DFT results

1. zircon-type LuVO₄: r2SCAN Frohlich mass (hole) 4.9 m0, Fröhlich effective mass for electrons 1.3 m0
2. Cu₂SiS₃ (Cmc2₁, No. 36): r2SCAN Frohlich mass (hole) 0.82 m0, Fröhlich effective mass for electrons 0.60 m0
3. SrGa2Se4 (Cccm): r2SCAN Frohlich mass (hole) 0.81 m0, Fröhlich effective mass for electrons 0.36 m0
4. 3R-MoSeS: r2SCAN Frohlich mass (hole) 0.82 m0, Fröhlich effective mass for electrons 0.65 m0